Calculated properties

Compound; Symmetry; Functional; Shear modulus–atomic spacing product normalised to the RPA surface energy γ_RPA
tetragonal Be4V; I4/mmm; derived from r2SCAN, and from the RPA on the lowest face (on RPBE's orbitals, with r2SCAN's relaxation); 10.5